According to DFT-r2SCAN, Cl substituting for O (site 3 of 3) in Y2ZrO5 in C2/c (1 in 20) has a substitution energy E_sub of 4.3 eV.

According to DFT-HSE06, Cl substituting for F (site 1 of 2) in NaCoF3 in Cmcm (1 in 18) (remark: doubtful: the run may have ended in a false, metastable or unconverged electronic or spin state) has a substitution energy E_sub of 2.7 eV.

At the r²SCAN+SOC level, Zn substituting for Ga (site 2 of 3) in InGa6P7 in P1 (1 in 12) (remark: doubtful) shows a substitution energy E_sub of 1.0 eV.

At the r²SCAN+D3(BJ)-ATM level, Bi substituting for Si in SrSiO3 in Pm-3m (1 in 8) (remark: doubtful: the cell isn't fully relaxed) shows a substitution energy E_sub of 6.8 eV.

At the DFT (LDA) level, an indium-on-silver substitution in tetragonal MgY3Ag4 in P4/mmm (1 in every 16 substituted) (remark: doubtful: it includes the strain energy of another functional's geometry) shows a substitution energy E_sub of -0.4 eV.

At the optB88-vdW level, Ni substituting for Fe in W2FeB2 in P4/mbm (1 in 6) (remark: doubtful: it includes the strain energy of another functional's geometry) shows a substitution energy E_sub of 0.2 eV.

At the MACE-MPA-0 (machine-learned potential) level, a chromium-on-tungsten substitution in rhombohedral TaWMoP3 in R3 (1 in every 4 substituted) shows a substitution energy E_sub of 0.0 eV.

According to DFT-HSE06, a bismuth-on-silicon substitution in monoclinic tricopper silicide in C2/m (1 in every 8 substituted) has a substitution energy E_sub of 1.2 eV.

At the PET-OMat-S (machine-learned potential) level, Cl substituting for C (site 5 of 6) in Cr3Ta2NbC6 in P3m1 (1 in 24) shows a substitution energy E_sub of 1.4 eV.

According to MACE-MPA-0 (machine-learned potential), a scandium-on-tantalum substitution in cubic double perovskite strontium aluminum tantalate (1 in every 4 substituted) has a substitution energy E_sub of 3.2 eV.

At the PET-OMat-S (machine-learned potential) level, Li substituting for Cu in Ba3Au4Cu2 in C2/m (1 in 6) shows a substitution energy E_sub of -0.4 eV.

At the DFT (LDA) level, a germanium-on-antimony substitution (site 2 of 3) in monoclinic ordered In0.25Ga0.75As0.25Sb0.75 in Pm (1 in every 12 substituted) (remark: doubtful: it includes the strain energy of another functional's geometry) shows a substitution energy E_sub of 0.3 eV.

According to DFT-PBEsol, an iodine-on-tellurium substitution in orthorhombic AgAlSTe in I212121 (1 in every 8 substituted) has a substitution energy E_sub of 0.8 eV.

According to DFT-HSE06, a hafnium-on-zinc substitution in stannite copper zinc tin sulfide (1 in every 4 substituted) has a substitution energy E_sub of 0.0 eV.

At the DFT-HSE06 level, a gallium-on-silicon substitution in tetragonal Mn2AlSi in P4/mmm (1 in every 8 substituted) (remark: doubtful: it includes the strain energy of another functional's geometry) shows a substitution energy E_sub of -0.4 eV.

According to SevenNet-l3i5 (machine-learned potential), In substituting for Al in Y2Co3AlGe4 in P-4m2 (1 in 4) has a substitution energy E_sub of 0.9 eV.